Simulation summary

With DFT (r2SCAN), we obtain for CuSc2NpO8 [C2/m] a calculated band gap of 0.59 eV.
Calculations on tritin tetraoxide [P42/mbc] with DFT (r2SCAN) yield a dimensionless Fröhlich coupling strength for electrons of 1.11, an electron-polaron binding energy Eb of 61 meV, a polaronic electron mass of 0.41 mₑ, a Fröhlich electron-phonon coupling parameter for holes of 2.28 and a h⁺ polaron binding energy of 128 meV.